Calculated properties

According to r²SCAN, Gd4Zn5Ge6 (Cmc2_1) has an avg. Bader charge (Gd) of 1.53 e, an avg. Bader charge (Zn) of 0.12 e and an avg. Bader charge (Ge) of -1.12 e. At the OFR2 level, MnCo3 (P-6m2) (remark: doubtful) shows an average volume per atom of 10.2 Å³ per atom. At the r²SCAN level, Zr2Co3Sn2 (R3m) (remark: metallic, and in good metals electrons carry most of the heat) shows a ratio of bulk modulus to shear modulus of 1.79, a speed of longitudinal sound waves of 5.28 km s⁻¹, a vt of 2.99 km s⁻¹, an average elastic wave velocity vm of 3.33 km s⁻¹, a Debye temperature (ΘD) of 386 K and a κph,min of 0.95 W/(m K). At the r²SCAN level, Y2Pt4Ga3Si (P-4m2) shows an Y 4d electron count per atom (filled states) of 2.0, a centre of gravity of the occupied Y 4d states with respect to the Fermi energy of -2.80 eV, a Pt 5d electron count per atom (filled states) of 8.9, a centre of gravity of the occupied Pt 5d states with respect to the Fermi energy of -4.04 eV, a Ga 4s electron count per atom (filled states) of 1.2 and a centre of gravity of the occupied Ga 4s states with respect to the Fermi energy of -7.31 eV. At the r2SCAN+rVV10 level, Ag2MgSnSe4 (I-42m) shows a F_vib(50 K) of 23 meV atom⁻¹, a F_vib(100 K) of 16 meV atom⁻¹, a F_vib(200 K) of -12 meV atom⁻¹, a F_vib(298 K) of -51 meV atom⁻¹, a F_vib(600 K) of -214 meV atom⁻¹ and a F_vib(1000 K) of -489 meV atom⁻¹. At the HSE06+BSE level, K2CaCl4 (C2/m) (biaxial ε∥ = -1%, (010) plane) shows an EB of the lowest-lying direct exciton of 1.083 eV, a spectral position of the lowest-energy bright exciton of 5.453 eV and a refractive index at 589 nm including excitonic effects of 1.760. According to r²SCAN, SrAg4In6 (P-6m2) has an ε1 at 633 nm of -20 and an imaginary permittivity ε″ at 633 nm of 21. According to r²SCAN, LaTa4N6 (Cmcm) has a mean atoms-in-molecules (AIM) basin volume for La of 16.5 Å3, a mean atoms-in-molecules (AIM) basin volume for Ta of 10.7 Å3 and a mean atoms-in-molecules (AIM) basin volume for N of 11.6 Å3. At the r2SCAN+rVV10 level, TiCuBi (Pmma) shows a saturation magnetic polarisation Js of 0.14 T and a spin polarisation P(EF) of 8 %. According to r2SCAN+rVV10, Ba2Pt3AgBi4 (P-4m2) has a reflectance trough wavelength of 600 nm and a reflectance R(λ_dip) of 40 %. At the r²SCAN level, TiCu2Ga3 (Cmmm) shows a Fermi-level DOS projected onto Ti 3d orbitals (per eV per Ti atom) of 1.11, a Fermi-level DOS projected onto Cu 3d orbitals (per eV per Cu atom) of 0.12, a Fermi-level DOS projected onto Ga 4s orbitals (per eV per Ga atom) of 0.034 and a Fermi-level DOS projected onto Ga 4p orbitals (per eV per Ga atom) of 0.22. According to GGA-PBEsol, K2S2O5 (P2_1/m) (biaxial ε∥ = -1.5%, (001) plane) has a ΔE vs. the undeformed cell of 1.301 meV atom⁻¹ and an average in-plane normal stress (+ tensile, − compressive) of -0.777 GPa.